Calculated properties

## tetragonal CuGa5Ru4 (space group P4/mmm, tetragonal)
r2SCAN+SOC results
cell volume V (Z = 1): 134.3 Å³

## hexagonal B4TiW (space group P6/mmm, hexagonal)
DFT (PBE) results
cell volume V: 51.96 Å³
number of atoms in the cell: 6

## A15 Nb3Os (space group Pm-3n)
DFT (PBEsol) results
cell volume V (8 atoms): 133.5 Å³

## cubic RuSi2 (space group Fm-3m, cubic)
HSE06 hybrid DFT results
cell volume V: 176.7 Å³
number of formula units Z: 4

## delafossite CoPdO2 (space group R-3m)
optB86b-vdW results
cell volume V (hexagonal axes, 12 atoms): 123.6 Å³

## cubic ScTiW4 (space group F-43m, cubic)
mBEEF results
cell volume V (Z = 4): 414.2 Å³

## Zr2RuAl3 (space group R-3m)
N12 results
cell volume V (hexagonal axes, 18 atoms): 304.6 Å³
volume per atom: 16.92 Å³

## monoclinic BCsS2 (space group C2/c, monoclinic)
r2SCAN+rVV10 results
cell volume V: 406.4 Å³
number of formula units Z: 4
volume per atom: 25.40 Å³

## orthorhombic CaGe2Pt2Si4Sr (space group Amm2, orthorhombic)
HSE06 hybrid DFT results
cell volume V: 374.3 Å³
number of formula units Z: 2

## MnFeAl (space group P4/nmm)
r2SCAN meta-GGA results
cell volume V: 80.34 Å³
number of formula units Z: 2

## rock-salt NNb
DFT (PBEsol) results
cell volume V (8 atoms): 83.50 Å³

## monoclinic B3LaO6 (space group C2/c, monoclinic)
r2SCAN meta-GGA results
cell volume V (40 atoms): 422.0 Å³
volume per atom: 10.55 Å³

## La12PdAuIn4 (space group P-62m)
BEEF-vdW results
cell volume V (Z = 1): 586.8 Å³
volume per atom: 32.60 Å³

## monoclinic Nb2Ta2Ti3 (space group C2/m, monoclinic)
r2SCAN meta-GGA results
cell volume V: 247.0 Å³
number of atoms in the cell: 14

## monoclinic Au3In2Pd (space group C2/m, monoclinic)
PET-MAD-S 1.6 (machine-learned potential) results
cell volume V: 447.5 Å³
number of formula units Z: 4
volume per atom: 18.65 Å³

## tetragonal AuV2 (space group I4/mmm, tetragonal)
r2SCAN meta-GGA results
cell volume V (6 atoms): 87.83 Å³

## MnP-type GePd (space group Pnma, orthorhombic)
DFT (PBEsol) results
cell volume V: 126.6 Å³
number of atoms in the cell: 8

## monoclinic Al2GaINa4O12Si3 (space group Cc, monoclinic)
r2SCAN meta-GGA results
cell volume V (92 atoms): 1472 Å³

## Li2La2In11Ga (space group Fmm2)
DFT (PBEsol) results
cell volume V (64 atoms): 1520 Å³
volume per atom: 23.75 Å³

## monoclinic Cu2ScTe4Y (space group P2/m, monoclinic)
MACE-MPA-0+D3(BJ) (machine-learned potential) results
cell volume V: 206.7 Å³
number of formula units Z: 1
volume per atom: 25.84 Å³

## Ta3NbO10 (space group Cm)
PET-OMat-S (machine-learned potential) results
cell volume V: 398.0 Å³
number of formula units Z: 2

## trigonal AlInN2 (space group P3m1, trigonal)
OFR2 results
cell volume V (4 atoms): 51.82 Å³

## orthorhombic CoHPO3·H2O (space group Pca2_1, orthorhombic)
r2SCAN+rVV10 results
cell volume V (Z = 8): 699.8 Å³

## orthorhombic GeSi7 (space group Pmma, orthorhombic)
r2SCAN meta-GGA results
cell volume V: 327.4 Å³
number of formula units Z: 2
volume per atom: 20.46 Å³

## CsAg2ScP2O8 (space group P-3m1)
SevenNet-l3i5 (machine-learned potential) results
cell volume V (Z = 1): 202.6 Å³
volume per atom: 14.47 Å³

## tetragonal BaCo2Se4 (space group I4/m, tetragonal)
r2SCAN meta-GGA results
cell volume V (14 atoms): 342.7 Å³

## zinc-blende CdS (space group F-43m)
PET-OMAD-S+D3(BJ) (machine-learned potential) results
cell volume V (Z = 4): 192.3 Å³

## tetragonal HfMo3N2 (space group P4mm, tetragonal)
r2SCAN meta-GGA results
cell volume V (6 atoms): 75.12 Å³

## Nb2Cr2CN (space group P4mm)
DFT (PBEsol) results
cell volume V: 66.54 Å³
number of atoms in the cell: 6
volume per atom: 11.09 Å³

## La3FeO5 (space group Pmmm)
r2SCAN+U results
cell volume V (Z = 1): 157.1 Å³

## hexagonal Ba2In5SnSr3 (space group P-6m2, hexagonal)
r2SCAN meta-GGA results
cell volume V: 375.8 Å³
number of atoms in the cell: 11
volume per atom: 34.16 Å³

## rhombohedral B4C2SrTh (space group R-3m, rhombohedral)
r2SCAN meta-GGA results
cell volume V (hexagonal axes, 72 atoms): 925.9 Å³